Simulation summary

AuCu3-type In₃Y
functional: r²SCAN
cell volume (Z = 1): 98.47 Å³

BaSrTiSnO6 [Pmmm]
functional: LDA+U
cell volume V: 128.1 Å³
number of atoms in the cell: 10

ZnTe [F4̄3m]
functional: PBE+D3
unit cell volume: 227.6 Å³
number of atoms in the cell: 8

TaW₃ [Pmm2]
functional: GAM
volume of the unit cell (Z = 2): 133.4 Å³